First-principles data

With r2SCAN meta-GGA, we obtain for MgGeN2 [P3m1] (+1.5% biaxial strain in the (0001) plane) (remark: doubtful) a directional harmonic mean hole mass ⟨1/mh*⟩⁻¹ of 0.511 m0. Calculations on wurtzite ZnO [P63mc] (+3.6% biaxial strain in the (0001) plane, other dimensions held) with GGA-PBEsol yield a directional harmonic mean hole mass ⟨1/mh*⟩⁻¹ of 0.365 m0 and a mean in-plane stress σ∥ (positive = tensile) of 10.29 GPa. In experiments on unstrained ZnO (P63mc), the hole mass is 0.59 m_e (overall value). With WC, we obtain for Li2O [No. 224] a directional harmonic mean hole mass ⟨1/mh*⟩⁻¹ of 2.045 m0. Calculations on HgZnSe2 [No. 164] with PBEsol+D3(BJ) yield a directional harmonic mean hole mass ⟨1/mh*⟩⁻¹ of 0.185 m0. Calculations on fluorite-type BaF2 (+3% uniaxial strain along [110], other dimensions held) with MS2 (remark: doubtful) yield a directional harmonic mean hole mass ⟨1/mh*⟩⁻¹ of 4.216 m0. With GGA-PBEsol, we obtain for zinc-blende AlP [No. 216] (+2.4% uniaxial strain along [001], other dimensions held) a directional harmonic mean hole mass ⟨1/mh*⟩⁻¹ of 0.336 m0, a total energy per atom referenced to zero strain of 4.627 meV/atom and a uniaxial stress (tension positive) of 3.029 GPa. With PBE+D3, we obtain for cubic CdTe (at 4 GPa) a directional harmonic mean hole mass ⟨1/mh*⟩⁻¹ of 0.175 m0. Measurements on CdTe (F-43m) at ambient pressure find a hole mass of 0.72 m_e. With PBEsol+U, we obtain for Ca2TiSnO6 [No. 146] (remark: doubtful) a directional harmonic mean hole mass ⟨1/mh*⟩⁻¹ of 2.386 m0. Calculations on zinc-blende ZnSe [F-43m] with DFT-LDA yield a directional harmonic mean hole mass ⟨1/mh*⟩⁻¹ of 0.199 m0. In experiments on ZnSe (F-43m), the hole mass is 0.6 m_e (zincblende). Calculations on Hf2ZrO6 [No. 164] with SCAN yield a directional harmonic mean hole mass ⟨1/mh*⟩⁻¹ of 0.707 m0. With LAK, we obtain for wurtzite AlN a directional harmonic mean hole mass ⟨1/mh*⟩⁻¹ of 0.706 m0. Calculations on Sc2GaN3 [No. 139] (-4.5% uniaxial strain along [001]) with GGA-PBE yield a directional harmonic mean hole mass ⟨1/mh*⟩⁻¹ of 0.369 m0. With DFT-LDA, we obtain for ZnTiO3 [No. 74] a directional harmonic mean hole mass ⟨1/mh*⟩⁻¹ of 1.177 m0. With r2SCAN meta-GGA, we obtain for NaN3 [R-3m] a directional harmonic mean hole mass ⟨1/mh*⟩⁻¹ of 2.141 m0. With GGA-PBEsol, we obtain for ScAl3O6 [Cm] a directional harmonic mean hole mass ⟨1/mh*⟩⁻¹ of 2.323 m0. With optB86b-vdW, we obtain for lithium niobite (LiNbO2) (at 16 GPa) a directional harmonic mean hole mass ⟨1/mh*⟩⁻¹ of 0.597 m0. With r²SCAN+D3(BJ), we obtain for monoclinic GeP a directional harmonic mean hole mass ⟨1/mh*⟩⁻¹ of 0.339 m0. With GGA-PBE, we obtain for SnGe3S4 [No. 6] a directional harmonic mean hole mass ⟨1/mh*⟩⁻¹ of 0.442 m0. Calculations on zinc-blende InP (+1.5% biaxial strain in the (001) plane) with RPBE (remark: doubtful: the gap is so narrow that the bands may be inverted) yield a directional harmonic mean hole mass ⟨1/mh*⟩⁻¹ of 0.062 m0. Experiment gives unstrained InP (F-43m) a hole mass of 0.64 m_e (weighted average). With GGA-PBE, we obtain for MgCd2HgTe4 [No. 8] a directional harmonic mean hole mass ⟨1/mh*⟩⁻¹ of 0.156 m0, a Voigt–Reuss–Hill shear modulus of 12.82 GPa, an aggregate Young's modulus Y (VRH) of 34.54 GPa, a Hill-averaged Poisson ratio of 0.347 and a polycrystalline longitudinal elastic wave velocity vl of 3.122 km s⁻¹. With GGA-PBEsol, we obtain for AlB2N2P [No. 119] a directional harmonic mean hole mass ⟨1/mh*⟩⁻¹ of 0.371 m0. Calculations on HfNiGe [No. 216] (-3.6% biaxial strain in the (001) plane, other dimensions held) with r2SCAN meta-GGA yield a directional harmonic mean hole mass ⟨1/mh*⟩⁻¹ of 0.489 m0, a total energy per atom referenced to zero strain of 56.46 meV/atom and a mean in-plane stress σ∥ (positive = tensile) of -16.44 GPa. With AM05, we obtain for HgSnS2 [No. 160] (remark: doubtful) a directional harmonic mean hole mass ⟨1/mh*⟩⁻¹ of 0.780 m0. Calculations on CdGeN2 [No. 166] with GGA-PBEsol yield a directional harmonic mean hole mass ⟨1/mh*⟩⁻¹ of 0.587 m0, a Voigt–Reuss–Hill shear modulus of 82.65 GPa, an aggregate Young's modulus Y (VRH) of 216.4 GPa, an elastic stiffness coefficient c11 of 354.0 GPa and an elastic stiffness coefficient c12 of 119.2 GPa. With DFT-LDA, we obtain for rock-salt LiF (at 3 GPa) (remark: doubtful: the pseudopotential, basis or grid may have caused an error) a directional harmonic mean hole mass ⟨1/mh*⟩⁻¹ of 2.532 m0. With GGA-PBE, we obtain for Ca2SeS [No. 123] a directional harmonic mean hole mass ⟨1/mh*⟩⁻¹ of 0.430 m0. With TASK, we obtain for wurtzite CdS [No. 186] (at 6 GPa) a directional harmonic mean hole mass ⟨1/mh*⟩⁻¹ of 0.471 m0. As measured, CdS (P63mc) at ambient pressure has a hole mass of 0.8 m_e (300 K). With RPBE, we obtain for Sr2ZnN2 [I4/mmm] (remark: doubtful) a directional harmonic mean hole mass ⟨1/mh*⟩⁻¹ of 0.810 m0. With GFN1-xTB (tight binding), we obtain for rock-salt AgCl [Fm-3m] (at 2 GPa) (remark: doubtful) a directional harmonic mean hole mass ⟨1/mh*⟩⁻¹ of 0.904 m0. Calculations on LaY5Al2O12 [No. 8] with r2SCAN meta-GGA (remark: doubtful) yield a directional harmonic mean hole mass ⟨1/mh*⟩⁻¹ of 1.978 m0. Calculations on KLuS2 [No. 166] (at 2 GPa) with DFT-LDA yield a directional harmonic mean hole mass ⟨1/mh*⟩⁻¹ of 0.438 m0. With GGA-PBE, we obtain for B1 LiCl (+1.2% biaxial strain in the (001) plane) (remark: doubtful) a directional harmonic mean hole mass ⟨1/mh*⟩⁻¹ of 1.191 m0.